First-principles data

Pt on P on 3-plane AlP on Si(110) by PBEsol -> log10 of the density of mid-gap states 13.29 per eV and cm², work of separation 1.93 J/m²
Ca/ZnS(3 ML)/Si(110) by PBEsol -> log10 of the density of mid-gap states 13.09 per eV and cm²